According to r2SCAN + SOC, p-type transport in PrAlO₃ (praseodymium aluminate) [No. 221] has a Seebeck coefficient (1e+18 cm⁻³ doping, 600 K) of 745 μV K⁻¹, a Seebeck coefficient (1e+19 cm⁻³ doping, 600 K) of 547 μV K⁻¹, a Seebeck coefficient (1e+20 cm⁻³ doping, 600 K) of 350 μV K⁻¹ and a Seebeck coefficient (1e+21 cm⁻³ doping, 600 K) of 172 μV K⁻¹. At the r2SCAN+rVV10 level, Im-3m Li(100) on Fm-3m LaBi(100) shows an interface separation energy of 0.891 J/m^2, a closest atomic contact across the interface of 2.80 Å and a Φ(film) − Φ(substrate) of -0.798 eV. According to r2SCAN+rVV10, VS₄I [No. 2] has a DOS at the Fermi level of 0.31 per eV per atom. At the r2SCAN level, Sc₂CoZn [No. 225] shows a position of the reflectivity dip of 740 nm and a reflectivity at the dip of 37 %. According to r2SCAN+rVV10, MgSb [No. 62] has a (ρλ)_max (worst transport axis) of 641 ×10⁻¹⁶ Ω m². At the r2SCAN+rVV10 level, Eu₂BiH [No. 129] shows an average volume per atom of 25.4 Å3/atom. At the r2SCAN+rVV10 level, K4P2S6 [P21/c] shows a K0 of 18 GPa. According to PET-OMat-S (machine-learned potential), Zr₂HfGa₅ [No. 107] has a frequency of the lowest Γ-point optical mode (negative values denote imaginary frequencies) of 61.04 cm⁻¹. According to r2SCAN with HSE06 band edges, a Hg-on-Cd antisite in HgCd₂O₃ [No. 166] (reservoirs: phases into which the host would decompose) has a defect formation energy of the 0 charge state for EF at the valence band edge of 0.56 eV. According to r2SCAN+U+rVV10, RbTl₂VCl₅ [No. 71] has an energy above hull (E_hull) of 41 meV atom⁻¹, a calculated density of 4.59 g/cm3 and a ΔHf (incl. SOC) of -1.505 eV atom⁻¹. According to r2SCAN, Ag₈SiSe₆ [No. 31] has an average Bader volume of Ag of 20.2 Å³, an average Bader volume of Si of 8.3 Å³ and an average Bader volume of Se of 27.0 Å³. At the r2SCAN level, KAlTe₂ [No. 5] (keeping the KAlSe₂ lattice) shows a static dielectric constant of 6.7. At the r2SCAN level, MoCr2Si6 [C222] (at 600 K) shows a lattice component of thermal conductivity (κl) of 9.2 W m⁻¹ K⁻¹, an isotopically pure κph of 9.4 W m⁻¹ K⁻¹, a lattice thermal conductivity at a crystallite size of 100 nm of 7.1 W m⁻¹ K⁻¹, a lattice contribution to the thermal diffusivity of 2.9 mm²/s, a constant-volume volumetric heat capacity ρc_v of 3.22 MJ/(m³ K) and a specific-heat-weighted anharmonic phonon linewidth in percent of frequency of 0.94. According to r2SCAN, CaIrCu [No. 74] has a transport spin polarization (negative if minority spins dominate) of 5 %, a lowest plasma frequency ωp along any direction of 3.03 eV, a maximum plasma frequency over all directions of 5.59 eV, a bulk resistivity times mean free path, ρ0λ of 13.9 10⁻¹⁶ Ω m², a product of bulk resistivity and mean free path along the most favourable axis of 8.7 10⁻¹⁶ Ω m² and a (ρλ)_max (worst axis) of 21.9 10⁻¹⁶ Ω m². According to r2SCAN+rVV10, Ca₃AsBr₃ [No. 221] (remark: without LO-TO splitting) has a top zone-centre optical mode of 204 cm⁻¹. According to r2SCAN, Ba₇SrPb₄Ti₄O₂₄ [No. 25] has an E_form of -2.64 eV atom⁻¹. At the r2SCAN level, TiNi₃Al₂ [No. 164] shows an interband imaginary permittivity ε″ at 3 eV of 14 and an interband imaginary permittivity ε″ at 5 eV of 9.0. At the r2SCAN level, CoRh₂Ir₉ [No. 123] shows a Co-3d N(EF) per eV per Co atom of 0.88, a Rh-4d N(EF) per eV per Rh atom of 0.91 and an Ir-5d N(EF) per eV per Ir atom of 0.90. According to r2SCAN+rVV10 with HSE06 band edges, I222 Ag2BaSnSe4(001) on P43212 ZnP2(001) has a VBM of the film relative to the substrate of 0.37 eV and a CBM of the film relative to the substrate of -0.88 eV. According to r2SCAN, Na₃Li₃Al₂F₁₂ garnet has a bulk/shear modulus ratio of 1.74, a longitudinal elastic wave velocity (vl) of 5.75 km s⁻¹, a transverse acoustic velocity of 3.28 km s⁻¹, an average acoustic velocity of 3.64 km s⁻¹, a characteristic Debye temperature Θ of 489 K and a κ_min of 1.4 W m⁻¹ K⁻¹. At the HSE06 level, FeGa [No. 191] shows an E_form of -0.09 eV atom⁻¹. At the r2SCAN level, Ba₃Pd₂Ga₉ [No. 71] shows an average volume per atom of 22.9 Å3/atom. According to r2SCAN shifted to the HSE06 gap, Sr2BiAmO6 [P21/c] has a real part of the refractive index for E ∥ b at 589 nm of 2.61, an index of refraction at 589 nm for light polarized 7° from the c-axis of 2.49 and a refractive index at 589 nm nearly parallel to a* of 3.91. According to r2SCAN, In₅GaP₄Sb₂ [No. 8] (+1.6% biaxial strain parallel to (001)) has a lattice constant a of 16.16 Å, a cell parameter along the b axis of 4.323 Å, a lattice parameter c of 10.06 Å, a calculated density of 4.976 g/cm3, an average distance from each atom to its closest neighbor of 2.559 Å and a shortest center-to-vertex distance in the Ga coordination polyhedron of 2.367 Å. According to HSE06, CaAg₂Ge [No. 36] has a calculated VBM–CBM gap of 0.00 eV. At the PBEsol level, Cs₅AuO₂Te [No. 123] (remark: doubtful) shows a static dielectric constant of 11.1. At the PBEsol level, MgSbAs [No. 24] (remark: doubtful) shows a static dielectric constant of 19.9. According to r2SCAN, Zn₂HfO₄ [No. 12] has a conduction-band effective mass of 0.38 m0. At the Boltzmann equation in PET-OMat, on a structure that the potential relaxed and DFT didn't, with K's mass set to 10 level, KVO2 [R-3m] (temperature: 300, mass of: K, mass: 10.0) shows an average lattice thermal conductivity at 300 K from the Boltzmann transport equation (machine-learned potential, mass of one element changed) of 6.04 W m⁻¹ K⁻¹, a largest principal value of the MLIP-BTE lattice thermal conductivity tensor at 300 K after mass substitution on one element of 7.03 W m⁻¹ K⁻¹, a smallest eigenvalue of κ_lat (MLIP, phonon BTE, T = 300 K, one element's mass altered) of 4.07 W m⁻¹ K⁻¹, a lattice thermal conductivity anisotropy ratio κ_max/κ_min at 300 K (BTE, machine-learned potential, one element's mass changed) of 1.73, an average isotopically pure lattice thermal conductivity at 300 K (BTE, machine-learning potential, atomic mass of one element changed) of 6.05 W m⁻¹ K⁻¹ and a mean relative phonon linewidth at 300 K (BTE, machine-learning potential, one element's mass changed) of 3.97 %. At the r2SCAN level, CaCuZnGe₂ [No. 119] shows an interband imaginary permittivity ε″ at 0.5 eV of 8.1, an interband imaginary permittivity ε″ at 0.75 eV of 8.9, an interband imaginary permittivity ε″ at 1 eV of 9.7, an interband imaginary permittivity ε″ at 1.25 eV of 10, an interband imaginary permittivity ε″ at 1.5 eV of 21 and an interband imaginary permittivity ε″ at 2 eV of 16. At the MS1 level, Al substituting for Zn (site 1 of 2) in MgHg3Zn2S6 [Cm] (1 in 6) shows a calculated largest energy gap near the Fermi level of 1.046 eV and a calculated energy gap between occupied and unoccupied states of 0.000 eV. According to TASK, cubic barium stannate has a median energy of optical transitions of 10.77 eV.